Dy<sub>2</sub>Co<sub>2</sub>Al (Immm, No. 71) | DFT (r2SCAN) | density of states at the Fermi level 0.71 per eV per atom
La2Rh2Zn (Immm) | DFT (r2SCAN) | density of states at the Fermi level 0.75 per eV per atom
Sc<sub>2</sub>Si<sub>3</sub> (Fdd2, No. 43) | DFT (r2SCAN) | density of states at the Fermi level 0.33 per eV per atom
Sc<sub>2</sub>HfInC (P4/mmm, No. 123) | DFT (r2SCAN) | density of states at the Fermi level 0.39 per eV per atom
YScCu<sub>2</sub>Sn<sub>2</sub> (P3m1, No. 156) | DFT (r2SCAN) | density of states at the Fermi level 0.14 per eV per atom
SrAuZnGe<sub>2</sub> (I-4m2, No. 119) | DFT (r2SCAN) | density of states at the Fermi level 0.23 per eV per atom
ScIn<sub>5</sub> (Cmmm, No. 65) | DFT (r2SCAN) | density of states at the Fermi level 0.52 per eV per atom
Cu2FeO4 (I41/amd) | r²SCAN+U | density of states at the Fermi level 0.36 per eV per atom
Pd<sub>15</sub>AuBi<sub>4</sub> (P4/mmm, No. 123) | DFT (r2SCAN) | density of states at the Fermi level 0.31 per eV per atom
Pu2Pt4GaSi3 (P-4m2) | DFT (r2SCAN) | density of states at the Fermi level 0.70 per eV per atom
Hf<sub>2</sub>Co<sub>2</sub>Pt<sub>2</sub>ZnAl (P-4m2, No. 115) | DFT (r2SCAN) | density of states at the Fermi level 0.27 per eV per atom
L12 ZrRh<sub>3</sub> (Pm-3m, No. 221) | DFT (r2SCAN) | density of states at the Fermi level 0.81 per eV per atom
Sc<sub>3</sub>MnRh<sub>4</sub> (P4/mmm, No. 123) | DFT (r2SCAN) | density of states at the Fermi level 0.25 per eV per atom
ScMo<sub>2</sub> (Fd-3m, No. 227) | DFT (r2SCAN) | density of states at the Fermi level 1.01 per eV per atom
Mn<sub>2</sub>Pd<sub>2</sub>Au (C2/m, No. 12) | DFT (r2SCAN) | density of states at the Fermi level 0.31 per eV per atom
YPt8Ag3 (R3m) | DFT (r2SCAN) | density of states at the Fermi level 0.56 per eV per atom
La<sub>8</sub>CN<sub>3</sub> (C2/m, No. 12) | r²SCAN+rVV10 | density of states at the Fermi level 0.49 per eV per atom
Ca<sub>3</sub>ZrZn<sub>4</sub> (P4/mmm, No. 123) | DFT (r2SCAN) | density of states at the Fermi level 0.57 per eV per atom
ScRuGe (P-62m, No. 189) | DFT (r2SCAN) | density of states at the Fermi level 0.28 per eV per atom
Sr<sub>2</sub>Au<sub>2</sub>Ge<sub>3</sub> (Cmcm, No. 63) | DFT (r2SCAN) | density of states at the Fermi level 0.28 per eV per atom
Ag<sub>2</sub>GaAl<sub>6</sub> (Immm, No. 71) | DFT (r2SCAN) | density of states at the Fermi level 0.37 per eV per atom
LaCuAsP (Imm2, No. 44) | DFT (r2SCAN) | density of states at the Fermi level 0.20 per eV per atom
SrMgBi<sub>2</sub> (P4/nmm, No. 129) | r²SCAN+rVV10 | density of states at the Fermi level 0.23 per eV per atom
Cu<sub>3</sub>Au<sub>8</sub> (C2/m, No. 12) | DFT (r2SCAN) | density of states at the Fermi level 0.28 per eV per atom